Crystal, Symmetry, Case, Theory, Remark, Result, observed
calcium iridium indium germanide (Ca₂Ir₄InGe₃), "P4̄m2, No. 115", -, r2SCAN+SOC, -, average DOS within approximately ±0.2 eV of the Fermi level 0.430 states/eV per atom, -
iron palladium nickel silicide (Fe₂Pd₅Ni₂Si), "P4/mmm, No. 123", -, r²SCAN, -, average DOS within approximately ±0.2 eV of the Fermi level 0.887 states/eV per atom; near-E_F spin polarization -68.33 %; maximum spin magnetic moment on a single atom 3.181 μ_B, -
manganese boride (MnB₄), "Pnnm, No. 58", -, vdW-DF2, -, average DOS within approximately ±0.2 eV of the Fermi level 0.174 states/eV per atom; near-E_F spin polarization -24.74 %; maximum spin magnetic moment on a single atom 0.540 μ_B, -
intermetallic ZrAl₂Ga, "P4/mmm, No. 123", with the lattice vectors of ZrZn₂Ga, LDA, -, average DOS within approximately ±0.2 eV of the Fermi level 0.445 states/eV per atom; Fermi-surface average of v_F 7.210 10⁵ m/s, -
intermetallic Ti₅Zr, "P6̄2m, No. 189", -, r2SCAN+rVV10, -, average DOS within approximately ±0.2 eV of the Fermi level 0.993 states/eV per atom, -
zirconium iridium silicide (ZrIr₂Si), "Cmcm, No. 63", -, vdW-DF-cx, -, average DOS within approximately ±0.2 eV of the Fermi level 0.577 states/eV per atom, -
manganese telluride (MnTe₂), "Cmce, No. 64", (001) in-plane biaxial strain of +0.8%, r2SCAN+rVV10, -, average DOS within approximately ±0.2 eV of the Fermi level 0.422 states/eV per atom; near-E_F spin polarization 65.69 %; maximum spin magnetic moment on a single atom 3.687 μ_B; E_strain 0.764 meV per atom; half-trace of the in-plane stress tensor (compression negative) 0.591 GPa, "unstrained MnTe2 (pyrite, Pa-3): ordered moment = 5 μB (for Mn)"
tungsten antimonide (W₅Sb₄), "I4/m, No. 87", -, r²SCAN, -, average DOS within approximately ±0.2 eV of the Fermi level 0.602 states/eV per atom, -
L12 PdCu₃, -, +2% strain applied along the [001] axis, GGA-PBEsol, -, average DOS within approximately ±0.2 eV of the Fermi level 0.382 states/eV per atom; Fermi-surface average of v_F 6.881 10⁵ m/s; E_strain 1.531 meV per atom; uniaxial stress (tension positive) 2.129 GPa, -
SnV₄CGe₄, "I4̄m2, No. 119", -, BEEF-vdW, -, average DOS within approximately ±0.2 eV of the Fermi level 0.875 states/eV per atom; near-E_F spin polarization 31.75 %; maximum spin magnetic moment on a single atom 1.642 μ_B, -
intermetallic Rh₄Zn₃Bi, "I4/mmm, No. 139", -, optB86b-vdW, -, average DOS within approximately ±0.2 eV of the Fermi level 0.257 states/eV per atom, -
indium lead iron chloride (In₂PbFeCl₆), "R3̄, No. 148", -2.4% strain applied along the [112̄0] axis, MS-B86bl, -, average DOS within approximately ±0.2 eV of the Fermi level 0.519 states/eV per atom; near-E_F spin polarization -100 %; maximum spin magnetic moment on a single atom 3.533 μ_B, -
Hf2TaIn, P4/mmm, -, SCAN+rVV10, -, average DOS within approximately ±0.2 eV of the Fermi level 0.834 states/eV per atom; Fermi-surface average of v_F 4.032 10⁵ m/s, -
intermetallic CaY₂Au₃, "P4/mmm, No. 123", "(110) surface, 10.1 Å thick film", r2SCAN+SOC, -, average DOS within approximately ±0.2 eV of the Fermi level 0.668 states/eV per atom, -
titanium iridium germanide (TiIr₂Ge), "Fm3̄m, No. 225", with the lattice vectors of FeIr₂Ge, r²SCAN, -, average DOS within approximately ±0.2 eV of the Fermi level 1.530 states/eV per atom; Fermi-surface average of v_F 2.024 10⁵ m/s, -
tantalum selenide (Ta₂Se), "P4/nmm, No. 129", (001) in-plane biaxial strain of -3%, rVV10, -, average DOS within approximately ±0.2 eV of the Fermi level 0.761 states/eV per atom; E_strain 32.32 meV per atom; half-trace of the in-plane stress tensor (compression negative) -8.662 GPa, -
A15 Nb₃Ge, -, (111) in-plane biaxial strain of -0.5%, WC, "doubtful: the cells may differ in a second way, such as a distortion that only some of them made, so their differences needn't come from the stated change", average DOS within approximately ±0.2 eV of the Fermi level 1.345 states/eV per atom, -
Ge9Sn, I-4, -0.8% biaxial strain in the (001) plane, GFN1-xTB (tight binding), -, average DOS within approximately ±0.2 eV of the Fermi level 0.021 states/eV per atom; E_strain 1.085 meV per atom; half-trace of the in-plane stress tensor (compression negative) -0.855 GPa, -
intermetallic ZrCuSn, "P6̄m2, No. 187", "(112̄0) surface, 6.6 Å thick film", GGA-PBEsol, -, average DOS within approximately ±0.2 eV of the Fermi level 0.751 states/eV per atom, -
intermetallic CrPt₂, "Immm, No. 71", with the lattice vectors of NbPt₂, LDA, -, average DOS within approximately ±0.2 eV of the Fermi level 1.304 states/eV per atom; Fermi-surface average of v_F 2.886 10⁵ m/s; near-E_F spin polarization 32.61 %; maximum spin magnetic moment on a single atom 1.033 μ_B, -
intermetallic BaMg₃, "Fm3̄m, No. 225", "(110) surface, 16.5 Å thick film", LDA, -, average DOS within approximately ±0.2 eV of the Fermi level 0.811 states/eV per atom, -
intermetallic Sc₂ZnAl₃, "R3̄m, No. 166", (0001) in-plane biaxial strain of -0.75%, AM05, -, average DOS within approximately ±0.2 eV of the Fermi level 0.715 states/eV per atom; E_strain 1.457 meV per atom; half-trace of the in-plane stress tensor (compression negative) -1.718 GPa, -
intermetallic SrMgZn, -, "thin (001)-oriented layer, thickness ≈ 8 Å, indices referred to the ordered cell", LDA, -, average DOS within approximately ±0.2 eV of the Fermi level 0.742 states/eV per atom, -
antiperovskite Mn3ZnN, Pm-3m, -, MS2, -, average DOS within approximately ±0.2 eV of the Fermi level 0.454 states/eV per atom; near-E_F spin polarization -39.54 %; maximum spin magnetic moment on a single atom 3.254 μ_B, "ordered moment = 1 μB (cubic, for Mn, 4.2 K, Mn II site)"